cinnabar-type mercury(II) telluride by r2SCAN+rVV10 → average on-site harmonic force constant for mercury 71 N/m, average on-site harmonic force constant for tellurium 93 N/m
monoclinic Pb2WO5 [C2/m, #12] by r²SCAN → average on-site harmonic force constant for lead 113 N/m, average on-site harmonic force constant for tungsten 1039 N/m, average on-site harmonic force constant for oxygen 225 N/m
tetragonal iron trialuminide [P42/mnm, #136] by r²SCAN → average on-site harmonic force constant for iron 274 N/m, average on-site harmonic force constant for aluminum 142 N/m
tetragonal gallium monoarsenide [P42/mnm, #136] by r2SCAN+rVV10 → average on-site harmonic force constant for gallium 153 N/m, average on-site harmonic force constant for arsenic 177 N/m
spinel Co2FeS4 by r²SCAN → average on-site harmonic force constant for cobalt 234 N/m, average on-site harmonic force constant for iron 143 N/m, average on-site harmonic force constant for sulfur 172 N/m
rhombohedral CaSnSe3 [R-3, #148] by r2SCAN+rVV10 → average on-site harmonic force constant for calcium 75 N/m, average on-site harmonic force constant for tin 136 N/m, average on-site harmonic force constant for selenium 97 N/m
monoclinic Ba2Mg3Si4 [C2/m, #12] by r²SCAN → average on-site harmonic force constant for barium 73 N/m, average on-site harmonic force constant for magnesium 71 N/m, average on-site harmonic force constant for silicon 102 N/m
tetragonal holmium chromate(V) [I4122, #98] by r2SCAN+U → average on-site harmonic force constant for holmium 207 N/m, average on-site harmonic force constant for chromium 735 N/m, average on-site harmonic force constant for oxygen 235 N/m
orthorhombic Sc3GeS2 [Immm, #71] by r²SCAN → average on-site harmonic force constant for scandium 113 N/m, average on-site harmonic force constant for germanium 172 N/m, average on-site harmonic force constant for sulfur 123 N/m
monoclinic Sr2Mn2SnO8 [C2/m, #12] by r2SCAN+U → average on-site harmonic force constant for strontium 142 N/m, average on-site harmonic force constant for manganese 424 N/m, average on-site harmonic force constant for tin 425 N/m, average on-site harmonic force constant for oxygen 205 N/m
monoclinic Pt2IrO6 [C2/m, #12] by r2SCAN+rVV10 → average on-site harmonic force constant for platinum 682 N/m, average on-site harmonic force constant for iridium 621 N/m, average on-site harmonic force constant for oxygen 268 N/m
orthorhombic MgZnNI [Pnma, #62] by r²SCAN → average on-site harmonic force constant for magnesium 112 N/m, average on-site harmonic force constant for zinc 194 N/m, average on-site harmonic force constant for nitrogen 261 N/m, average on-site harmonic force constant for iodine 52 N/m
BaMnF5 [P212121] by r2SCAN+U → average on-site harmonic force constant for barium 84 N/m, average on-site harmonic force constant for manganese 430 N/m, average on-site harmonic force constant for fluorine 109 N/m
double perovskite La2NiPtO6 by r2SCAN+U → average on-site harmonic force constant for lanthanum 180 N/m, average on-site harmonic force constant for nickel 187 N/m, average on-site harmonic force constant for platinum 634 N/m, average on-site harmonic force constant for oxygen 175 N/m
tetragonal MnAs2O4 [P42/mbc, #135] by r2SCAN+U → average on-site harmonic force constant for manganese 153 N/m, average on-site harmonic force constant for arsenic 351 N/m, average on-site harmonic force constant for oxygen 198 N/m
half-Heusler yttrium platinum antimonide by r²SCAN → average on-site harmonic force constant for yttrium 155 N/m, average on-site harmonic force constant for platinum 105 N/m, average on-site harmonic force constant for antimony 131 N/m